crystal, symmetry, case, method, remark, result
Ti7Ta2O7N2, #38, -, r2SCAN, -, shear modulus 154 GPa; Young's modulus 383 GPa
Al5P3Se3, #25, at T = 300 K, r2SCAN, -, lattice thermal conductivity 16 W/(m K); isotopically pure lattice thermal conductivity 17 W/(m K); lattice thermal conductivity in 100 nm grains 8.3 W/(m K); lattice thermal diffusivity 10 mm²/s; isochoric heat capacity 1.57 MJ/(m³ K); heat capacity weighted anharmonic linewidth percent of frequency 0.49
Y166, #191, -, PBEsol, -, resistivity at 300 K (a) 40 μΩ cm; resistivity at 300 K (c) 10 μΩ cm
NbAuZn, #107, -, r2SCAN, -, field gradient Vzz (Nb) 6.01 ×10²¹ V/m²; field gradient's asymmetry (Nb) 0.00; quadrupole coupling size (Nb) 46.5 MHz; highest NQR line (Nb) 7.75 MHz; field gradient Vzz (Zn) -0.94 ×10²¹ V/m²; field gradient's asymmetry (Zn) 0.00
PuSn2F8, #12, -, r²SCAN+rVV10, -, energy of formation -3.10 eV/atom
Ba3Ir2O9, #167, at T = 600 K, r2SCAN, -, frequency below which heat is carried in 100 nm grains (50%) 48 cm-1; frequency below which heat is carried in 100 nm grains (90%) 192 cm-1
TaCoGe, #62, -, r²SCAN + spin-orbit coupling, "The undoped crystal's own electrons and holes change the coefficient by 10 μV/K or more up to 10²¹ per cm³ at 300 K, up to 10²¹ at 600 K and up to 10²¹ at 900 K, and the second set's often at heavier doping and lower temperature too. Those values, of which some even have their sign reversed, hang on the overlap, and on giving electrons and holes the same relaxation time. HSE06 gives these bands no gap", undoped Seebeck coefficient (300 K) 5 μV/K; undoped Seebeck coefficient (600 K) -9 μV/K; undoped Seebeck coefficient (900 K) -13 μV/K
UCu4Al8, #139, "neutral aluminum-site vacancy (VAl), 8j site at (0.28, 0.5, 0), Al-rich conditions", r2SCAN, -, unrelaxed formation energy 1.16 eV; change of net moment 0.3 μB
HgMn2GeO6, #146, -, M06-SX, -, largest spin moment on one atom 4.598 μB
cubic Mo3Si(111) contact on InSe(0001) (P-6m2), -, -, r²SCAN+rVV10 with HSE06 band edges, this method failed a lab check: a barrier's change between two metals on one substrate, electron barrier -0.29 eV; hole barrier 1.39 eV
Pd(001) on top of YAlO3(001), -, -, r²SCAN+rVV10 with HSE06 band edges, -, electron barrier 4.15 eV
Hf6TiC5N2, #8, "neutral hafnium-site vacancy (VHf) (site 4 of 6), 42-atom simulation cell, with respect to the elemental phases", TM, doubtful: it includes the strain energy of another functional's geometry, defect formation energy 9.40 eV
barium germanate, #19, -, r2SCAN, -, electron Frohlich coupling 2.98; electron polaron binding 127 meV; electron polaron mass 0.79 m_e; hole Frohlich coupling 11.2; mean longitudinal polar phonon 41 meV
fcc Cu(111) contact on cubic CeO2(111), -, -, r²SCAN+rVV10 with HSE06 band edges, this method failed a lab check: a barrier's change between two metals on one substrate, electron barrier 0.764 eV; hole barrier 2.71 eV
SrLiP, #187, -, HSE12, -, bulk modulus 46 GPa
Ag3RhF6, C2/m, -, r2SCAN, -, electron Frohlich coupling 2.80; electron polaron binding 76 meV; electron polaron mass 1.1 m_e; hole Frohlich coupling 7.47; mean longitudinal polar phonon 26 meV
zinc blende mercury selenide, -, -, r²SCAN with spin-orbit coupling, -, band gap by r2SCAN with spin-orbit coupling 0.00 eV
"Zn0.1875Cd0.4375Mg0.375S/Hg0.375Zn0.3125Cd0.3125S heterojunction, coherently strained to (001)-oriented ZnSe", -, -, HSE06 + spin-orbit coupling, -, electron barrier from the first layer into the second -0.824 eV; hole barrier from the first layer into the second -0.597 eV; computed first layer's gap 3.030 eV; computed second layer's gap 1.609 eV
HfAg4, #87, -, r2SCAN, -, interband ε2 (0.5 eV) 18; interband ε2 (0.75 eV) 22; interband ε2 (1 eV) 20; interband ε2 (1.25 eV) 43; interband ε2 (1.5 eV) 43; interband ε2 (2 eV) 22
Nb2Re7, #164, -, PBEsol+DMFT, -, largest lasting moment of a d shell in the paramagnet 0.077 μB; largest instantaneous moment of a d shell 1.676 μB; mass enhancement of the quasiparticles 1.013
MgTiRh4Zn2, #123, under +2.4% shear between [100] and [001], r2SCAN, -, density of states within about 0.2 eV of the Fermi level 0.355 states/eV per atom; energy relative to the unstrained cell 2.484 meV/atom; shear stress 2.374 GPa
SrPd2In, #51, -, WC, doubtful: it includes the strain energy of another functional's geometry, energy relative to the P63/mmc structure 10.31 meV/atom
Ti3SbO2, #164, -, OFR2, -, density of states within about 0.2 eV of the Fermi level 0.823 states/eV per atom
Li2NpSbTe4, #10, -, r²SCAN+rVV10, -, computed band gap 0.63 eV
RuRh6Pt5, #71, -, r2SCAN, -, volume 14.3 Å³/atom
δ-NbN(100) contact on cubic In2O3(100), -, -, r²SCAN+rVV10 with HSE06 band edges, this method failed a lab check: a barrier's change between two metals on one substrate, hole barrier 2.87 eV
VNiAl, #63, -, r2SCAN, -, quadrupole coupling size (Ni) 8.13 MHz; highest NQR line (Ni) 4.25 MHz; field gradient Vzz (Al) 0.82 ×10²¹ V/m²; field gradient's asymmetry (Al) 0.99; quadrupole coupling size (Al) 2.90 MHz; highest NQR line (Al) 0.768 MHz
platinum digermanide, #58, -, RPBE, on (101), double layer's capacitance in RPBE 14.0 μF/cm²; potential of zero charge in RPBE -0.33 V
(101)-oriented AgMg2AlTe4 surface, #121, -, r²SCAN+rVV10, -, surface energy 0.51 J/m2
CaSb10O10S6, C2/c, "O vacancy, site 8f at 0.02 0.17 0.48, in the growth that favours it most", r²SCAN with HSE06 band edges, "further charges may be stable; The perfect crystal gains by a distortion that a defect or a carrier set off in another calculation, so it is probably unstable at 0 K, and these numbers are for the undistorted form", formation energy with Fermi level in mid gap 1.18 eV
Sc3SiS2, #71, "(001) biaxial strain, ε = +1%", PET-OMat-S (machine-learned potential), -, volume 19.0 Å³/atom
Ba3MnSn2O9, P-3m1, -, r²SCAN+U, -, mean spins with what they induce (Mn) 3 μB